Calculated properties

Crystal & Space group & Theory & Result \\
\hline
La₆Sn₂AsSe₃ & C2/m & r2SCAN+rVV10 & per-atom electron population of the occupied La(5d) states 2.0; centre of gravity of the occupied La 5d states with respect to the Fermi energy -2.52 eV; per-atom electron population of the occupied La(4f) states 0.2; centre of gravity of the occupied La 4f states with respect to the Fermi energy -1.87 eV; per-atom electron population of the occupied Sn(5s) states 1.3; centre of gravity of the occupied Sn 5s states with respect to the Fermi energy -6.70 eV \\
C₂₂H₂₈Br₂N₄O₂PdS₂ & P1̄ & r2SCAN+rVV10 & per-atom electron population of the occupied Br(4p) states 5.5; occupied Br 4p band centre relative to the VBM -1.52 eV \\
pentahydroborite (CaB₂O(OH)₆·2H₂O) & - & r2SCAN+rVV10 & per-atom electron population of the occupied H(1s) states 0.4; occupied H 1s band centre relative to the VBM -6.33 eV; per-atom electron population of the occupied B(2p) states 1.1; occupied B 2p band centre relative to the VBM -5.14 eV; per-atom electron population of the occupied O(2p) states 5.0; occupied O 2p band centre relative to the VBM -3.08 eV \\
BaSrPt₂Sn₄ & Amm2 & DFT-r2SCAN & per-atom electron population of the occupied Sn(5p) states 3.0; centre of gravity of the occupied Sn 5p states with respect to the Fermi energy -2.97 eV \\